Computed values

When HfZr2TaSi4 (Pmm2) is calculated with PET-OMat-S (machine-learned potential), the unit cell volume (8 atoms) is 140.3 Å³.
We ran PET-OMat-S (machine-learned potential) on EuSiZn (Immm) and found that its cell volume V (12 atoms) is 264.9 Å³.
When Mg2Sr (I4/mmm) is calculated with PET-OMAD-S (machine-learned potential), the unit cell volume is 184.5 Å³ and the number of atoms in the cell is 6.
When Ta2WO6 (P42/mnm) is calculated with r²SCAN, the unit cell volume (Z = 2) is 207.6 Å³.
We ran PBE on VCuNi (Imm2) and found that its cell volume (6 atoms) is 71.31 Å³ and its volume per atom is 11.89 Å³.
We ran HSE06 on AgCa (Cmcm) and found that its volume of the unit cell (Z = 4) is 222.1 Å³.
We ran PBEsol on SnTe4Zn2 (I-42m) and found that its unit cell volume is 433.4 Å³ and its number of atoms in the cell is 14.
We ran PBEsol on As2Mn6Ni (P-62m) (remark: doubtful) and found that its unit cell volume is 115.5 Å³, its number of atoms in the cell is 9 and its volume per atom is 12.83 Å³.
We ran HSE06 on Au2V (Cmcm) and found that its cell volume V (12 atoms) is 204.4 Å³.
When CaCu4P2 (P42/mnm) is calculated with r²SCAN, the conventional cell volume is 198.9 Å³ and the number of atoms in the cell is 14.
When AsBe2Ge2P3 (C2) is calculated with PET-OMat-S (machine-learned potential), the volume of the conventional unit cell is 293.2 Å³ and the number of formula units Z is 2.
When B2Cd (P6/mmm) is calculated with r²SCAN, the cell volume is 33.20 Å³ and the number of atoms in the cell is 3.